Simulation summary

r²SCAN+rVV10 predicts that monoclinic Ni₃Sn₄(100) grown on orthorhombic BaCO₃(001) has a shortest distance across of 1.98 Å.
MACE-MPA-0 (machine-learned potential) gives Sc₂CdGa (Fm3̄m, No. 225) (keeping the Sc₂ZnGa lattice) a lowest optical phonon at the zone centre (negative if imaginary) of 122.9 cm⁻¹.
r²SCAN+rVV10 gives La₈As₃PSe₄ (R3̄m, No. 166) a states at the Fermi level of 0.41 per eV per atom.
r²SCAN+rVV10 predicts that IrCoGeSi (Pmn2₁, No. 31) (keeping the IrPdGeSi lattice) has a theoretical band gap of 0.00 eV.